When Pd3PtIn4 [R-3m] is calculated with DFT (r2SCAN), the free-carrier plasma frequency is 7.48 eV, the RMS Fermi velocity is 11.0 ×10⁵ m/s, the resistivity–mean free path product (ρλ) is 9.83 ×10⁻¹⁶ Ω m², the lowest free-carrier plasma energy is 7.14 eV, the maximum plasma energy ħω_p is 7.64 eV and the figure of merit ρλ along the optimal transport axis is 9.48 ×10⁻¹⁶ Ω m².
We ran DFT (r2SCAN) on C3Hf2In3Zr4 [C2/c] and found that its heat of formation is -0.83 eV atom⁻¹.
When RbLiPuBr5 [C2/c] is calculated with r2SCAN+U, the volume per atom is 37.1 Å^3/atom.
When RhBi4 [P4/nbm] is calculated with r2SCAN+rVV10, the elastic modulus c11 is 131 GPa, the elastic modulus c12 is 50.6 GPa, the elastic modulus c13 is 51.2 GPa, the elastic modulus c33 is 74.1 GPa, the elastic modulus c44 is 6.4 GPa and the elastic modulus c66 is 34.1 GPa.
When Pb_Mg in MgPPt5 [P4/mmm] (1 in 4) is calculated with DFT (r2SCAN), the electronic density of states near the Fermi level (within about 0.4 eV) is 0.297 states/eV per atom.
We ran r2SCAN+rVV10 on La6SSi2Te3 [C2/m] and found that its real permittivity ε′ at 633 nm is 5.2 and its imaginary part of the dielectric function at 633 nm is 6.3.
When InMg14Sc [P4/mmm] is calculated with DFT (r2SCAN), the 3d-projected local density of states at the Fermi level per eV per scandium atom is 2.21, the 5s-projected local density of states at the Fermi level per eV per indium atom is 0.12 and the 5p-projected local density of states at the Fermi level per eV per indium atom is 0.48.
When the (110) surface of LaSb3O9 [Cmcm] (ending in half a plane of O over half a plane of Sb, half a plane of O and 2 O, from the bulk band edges) is calculated with hybrid DFT (HSE06), the surface ionization potential is 8.45 eV.
We ran DFT (r2SCAN) on BiCaClO2 [P21/m] and found that its rms displacement of Ca along the a axis at 298 K is 0.102 Å, its square root of the b-axis mean-square displacement of Ca at 298 K is 0.098 Å, its rms displacement of Ca along c at 298 K is 0.095 Å, its rms displacement of Bi along the a axis at 298 K is 0.102 Å, its square root of the b-axis mean-square displacement of Bi at 298 K is 0.100 Å and its rms displacement of Bi along c at 298 K is 0.085 Å.
We ran r2SCAN+rVV10 on C6F5OTl [P-1] and found that its electron effective mass m* is 0.71 m₀.
We ran hybrid DFT (HSE06) on Mg(BF4)2 [C2/c] and found that its calculated bandgap energy is 10.64 eV.
We ran DFT (r2SCAN) on Ba2SbO5 [Pnma] and found that its worst-axis resistivity scaling figure of merit ρ_0 × λ is 117 ×10⁻¹⁶ Ω m² and its transport spin polarization is -100 %.
We ran r2SCAN + SOC on conduction-band electrons in Mg6S8Zr [Fm-3m] and found that its Seebeck coefficient (1e+18 cm⁻³ doping, 300 K) is -666 μV K⁻¹, its Seebeck coefficient (1e+19 cm⁻³ doping, 300 K) is -468 μV K⁻¹, its Seebeck coefficient (1e+20 cm⁻³ doping, 300 K) is -271 μV K⁻¹ and its Seebeck coefficient (1e+21 cm⁻³ doping, 300 K) is -91 μV K⁻¹.
We ran DFT (r2SCAN) on MnS6Ta3 [P6322] and found that its bulk modulus B is 80 GPa.
We ran r2SCAN+rVV10 on 1L-GeSe contacted by Pd(110) (remark: the sheet didn't stay whole) and found that its work per unit area to rigidly separate the interface is 4.095 J m-2 and its work function Φ of the contact is 4.871 eV.
When BaSr2Te3 [P-3m1] is calculated with DFT (PBEsol) (remark: without LO-TO splitting), the ω_max(Γ) is 150 cm⁻¹.